Computed values

crystal  functional  remark  calculated insulator gap [eV]
B₀.₆Ta₀.₄O₁.₉ in contact with monolayer MoSe₂  dielectric-dependent PBE0  a learned potential made the glass; this method failed its lab check  6.769
amorphous In0.8La0.2O1.5 on monolayer MoTe2  dielectric-dependent PBE0  a learned potential made the glass; this method failed its lab check  3.179